Computed values

[r2SCAN meta-GGA] hexagonal SnIr₂LiGe₂ (P6₃/mmc, no. 194): bulk modulus B = 154 GPa
[r2SCAN meta-GGA] monoclinic Zn₄La₃Ge₄ (C2/m, no. 12): N(EF) = 0.27 per eV per atom
[r2SCAN meta-GGA] hexagonal In₂Hf₂N (P6₃/mmc, no. 194): decomposition energy (negative if stable) = 37 meV per atom, DOS at EF = 0.38 per eV per atom
[HSE06 hybrid DFT] Sc₀.₇Y₁.₃Si₂O₇ (C2/m, no. 12), random substitutional alloy (remark: The cell didn't keep the structure that is given, since the atoms of one kind of site moved 0.11 Å together, so its values are those of a distorted form): calculated bandgap = 6.55 eV